Computed values

Compound & Space group & System & Theory & Theoretical energy range of the band gap covered by surface states [eV] & Theoretical band gap narrowing due to occupied surface states [eV] & Theoretical in-gap extent of unoccupied surface states below the bulk CBM [eV] \\
\hline
3C-SiC & F-43m & face: (1 1 0), atoms: as cut & a search for surface states (r2SCAN) & 1.42 & 0.80 & 0.62 \\